Computed values

HfS₂/In2Se3-oct bilayer; r²SCAN+rVV10 with HSE06 band edges (remark: this method failed a lab check: barrier for holes); hole barrier from the lower sheet into the upper: -0.037 eV
WSTe/WS₂ bilayer; r²SCAN+rVV10 with HSE06 band edges (remark: this method failed a lab check: barrier for holes); hole barrier from the lower sheet into the upper: -1.172 eV
WSeS/MoS₂ bilayer; r²SCAN+rVV10 with HSE06 band edges (remark: this method failed a lab check: barrier for holes); hole barrier from the lower sheet into the upper: -0.328 eV
SnS on Mo0.75W0.25Se2; r²SCAN+rVV10 with HSE06 band edges (remark: this method failed a lab check: barrier for holes); hole barrier from the lower sheet into the upper: -0.365 eV
MoSeS/Mo₀.₂₅W₀.₇₅Te₂ bilayer; r²SCAN+rVV10 with HSE06 band edges (remark: this method failed a lab check: barrier for holes); hole barrier from the lower sheet into the upper: 1.37 eV
HfSe₂/PbI₂ bilayer; r²SCAN+rVV10 with HSE06 band edges (remark: this method failed a lab check: barrier for holes); hole barrier from the lower sheet into the upper: -0.908 eV
WSeTe/Mo₀.₅W₀.₅Te₂ bilayer; r²SCAN+rVV10 with HSE06 band edges (remark: this method failed a lab check: barrier for holes); hole barrier from the lower sheet into the upper: -0.218 eV
WSeTe/MoSSe bilayer; r²SCAN+rVV10 with HSE06 band edges (remark: this method failed a lab check: barrier for holes); hole barrier from the lower sheet into the upper: -0.866 eV
ZrSSe/Mo₀.₂₅W₀.₇₅Se₂ bilayer; r²SCAN+rVV10 with HSE06 band edges (remark: this method failed a lab check: barrier for holes); hole barrier from the lower sheet into the upper: 0.927 eV
WTeSe/PtTeSe bilayer; r²SCAN+rVV10 with HSE06 band edges (remark: this method failed a lab check: barrier for holes); hole barrier from the lower sheet into the upper: -0.180 eV
ZnPS₃/GaS bilayer; r²SCAN+rVV10 with HSE06 band edges (remark: this method failed a lab check: barrier for holes); hole barrier from the lower sheet into the upper: -0.081 eV
HfSSe/SnS₂ bilayer; r²SCAN+rVV10 with HSE06 band edges (remark: this method failed a lab check: barrier for holes); hole barrier from the lower sheet into the upper: -1.180 eV
SnS on PdSe2; r²SCAN+rVV10 with HSE06 band edges (remark: this method failed a lab check: barrier for holes); hole barrier from the lower sheet into the upper: -0.681 eV
MoS₂/SnS₂ bilayer; r²SCAN+rVV10 with HSE06 band edges (remark: this method failed a lab check: barrier for holes); hole barrier from the lower sheet into the upper: -1.145 eV
ZrSeS/MoS₂ bilayer; r²SCAN+rVV10 with HSE06 band edges (remark: this method failed a lab check: barrier for holes); hole barrier from the lower sheet into the upper: 0.007 eV
ZrSe2 on Mo0.5W0.5Te2; r²SCAN+rVV10 with HSE06 band edges (remark: unreliable, as it has next to no gap; this method failed a lab check: barrier for holes); hole barrier from the lower sheet into the upper: 0.924 eV